Computed values

Task: estimate the r²SCAN result for tetragonal Ti2CoIr9 in P4/mmm, tetragonal.
Answer: elastic stiffness C11 476 GPa, elastic stiffness C12 241 GPa, elastic stiffness C13 242 GPa, elastic stiffness C33 478 GPa, elastic stiffness C44 239 GPa and elastic stiffness C66 242 GPa

Task: estimate the r²SCAN result for tetragonal BaMgAgGe2 in I-4m2, tetragonal.
Answer: N_5d(E_F) of Ba in states/(eV·Ba atom) 0.24, N_4d(E_F) of Ag in states/(eV·Ag atom) 0.064, N_4s(E_F) of Ge in states/(eV·Ge atom) 0.020 and N_4p(E_F) of Ge in states/(eV·Ge atom) 0.42

Task: estimate the r2SCAN+rVV10 result for triclinic Au3SnSb3 in P-1, triclinic.
Answer: electron occupation of the 5d subshell per gold atom 9.6, band center ε_5d − E_F of occupied Au states -5.10 eV, electron occupation of the 5s subshell per tin atom 1.7, band center ε_5s − E_F of occupied Sn states -6.95 eV, electron occupation of the 5p subshell per tin atom 2.4 and band center ε_5p − E_F of occupied Sn states -3.77 eV

Q: What does r²SCAN give for orthorhombic Ca2Ni4In3 in Cmce, orthorhombic?
A: The shear modulus G is 33 GPa and the elastic modulus (E) is 88 GPa.

Task: estimate the r²SCAN result for tetragonal La2ZrPt3Si4 in P-4m2, tetragonal.
Answer: ρλ figure of merit along the worst transport axis 113 ×10⁻¹⁶ Ω m²

Task: estimate the r²SCAN result for tetragonal PdCu2Zn in I-4m2, tetragonal.
Answer: absorption cross section per unit volume of a small sphere in water from 400 to 700 nm 24 μm²/μm³ and absorption cross section per unit volume of a small sphere in water from 700 to 1350 nm 3.7 μm²/μm³

Q: What does PBEsol+DMFT give for monoclinic Na2VS2F in C2/m, monoclinic?
A: The largest long-lived d-shell local moment in the paramagnetic state is 1.690 Bohr magnetons, the max. instantaneous d moment is 2.293 Bohr magnetons and the mass enhancement m*/m is 3.190.

Q: What does GLLB-SC give for monoclinic Pb3CdSeTe3 in Cm, monoclinic?
A: The calculated E_gap is 1.08 eV.

Task: estimate the r2SCAN+rVV10 result for a-Se74Sb26.
Answer: harmonic heat capacity at 100 K 0.211 J g⁻¹ K⁻¹, harmonic heat capacity at 150 K 0.242 J g⁻¹ K⁻¹, harmonic heat capacity at 200 K 0.255 J g⁻¹ K⁻¹, harmonic heat capacity at 250 K 0.263 J g⁻¹ K⁻¹, harmonic heat capacity at 300 K 0.267 J g⁻¹ K⁻¹ and harmonic heat capacity at 400 K 0.271 J g⁻¹ K⁻¹

Task: estimate the r²SCAN result for Rb2NpPuO6 in Fm-3m.
Answer: E_form -2.91 eV/atom

Task: estimate the HSE06 result for a random alloy of ScxY1−xAlO3 (x = 0.625) in Pnma, orthorhombic.
Answer: calculated E_gap 6.54 eV

Task: estimate the r²SCAN result for monoclinic Ca3Cu4Ga2 in C2/m, monoclinic.
Answer: λ_dip (reflectance) 670 nm and R at the reflectance dip 62 %

Q: What does HSE06 + spin-orbit coupling give for electrons in 1T-platinum diselenide?
A: The peak τ-scaled power factor σS²/τ at 300 K is 48 ×10¹⁰ W/(m K² s), the peak τ-scaled power factor σS²/τ at 600 K is 120 ×10¹⁰ W/(m K² s) and the peak τ-scaled power factor σS²/τ at 900 K is 190 ×10¹⁰ W/(m K² s).

Q: What does r²SCAN give for rhombohedral LiBa4CeCd4P7 in R3m, rhombohedral?
A: The total magnetic moment per atom is 0.00 Bohr magnetons per atom.

Task: estimate the r²SCAN result for cubic LiCeNi4 in F-43m, cubic.
Answer: 450 nm reflectance 52 %, 550 nm reflectance 57 %, 633 nm reflectance 62 % and 650 nm reflectance 62 %

Q: What does r²SCAN give for hexagonal Zr4GeN2S in P-6m2, hexagonal?
A: The nearest-neighbour bond length d(Zr–N) is 2.28 angstrom, the nearest-neighbour bond length d(Zr–S) is 2.66 angstrom and the nearest-neighbour bond length d(Zr–Ge) is 2.84 angstrom.